DFT (r2SCAN) predicts that ordered GeSe₀.₅S₁.₅ in C2 has a ΔHf of -0.37 eV/atom. r2SCAN+U gives V₂F₅ in C2/c a ΔHf of -3.08 eV/atom.